r2SCAN gives La2Ni3ZnSi4 (P-4m2) an energy width of the hyperbolic regime of 0.00 eV, a C* value in CIELAB colour space of 3, a lightness index L* of 72, a CIE a* of 3, a b* value of -1 and a smallest principal plasma frequency ħω_p of 2.77 eV.
r2SCAN predicts that VCrB (Ima2) has an E_f of -0.4 eV atom⁻¹.
HSE06 predicts that the (001) surface of LiBS2O8 (Pc) (ending in half a plane of O over O, half a plane of O and S, from the bulk band edges) has a conduction band minimum below the vacuum level of 2.4 eV.
r2SCAN gives Ca3Zn(SeO3)4 (I41/a) a 3d-projected electron count per Zn site in the occupied bands of 9.9, a zinc 3d band centre (filled states only, valence band top at zero) of -4.27 eV, a 4p-projected electron count per Se site in the occupied bands of 2.1, a selenium 4p band centre (filled states only, valence band top at zero) of -4.56 eV, a 2p-projected electron count per O site in the occupied bands of 5.0 and an oxygen 2p band centre (filled states only, valence band top at zero) of -2.33 eV.
r2SCAN+rVV10 gives the Pt(110) (Fm-3m)/Bi2Sn2O7(110) (Fd-3m) interface a shortest interatomic distance across the interface of 2.02 Å and an interfacial dipole energy of 0.669 eV.
r2SCAN predicts that huntite-type YSc3(BO3)4 has a highest longitudinal piezoelectric constant e of 0.61 C/m², a highest longitudinal piezoelectric charge constant d of 7.3 pC/N, a maximum shear piezoelectric coefficient d of 21.1 pC/N, a hydrostatic d coefficient magnitude of 0.0 pC/N, a largest longitudinal open-circuit electric field per unit uniaxial stress of 60.0 mV m/N and a maximum k_t² of 1.1 %.
r2SCAN gives Ta7Co8AlGe8 (F-43m) a theoretical electronic band gap of 0.0 eV.
r2SCAN gives Y2FeAu (P4/mmm) a distance between the nearest yttrium and iron atoms of 3.04 Å and a distance between the nearest yttrium and gold atoms of 3.09 Å.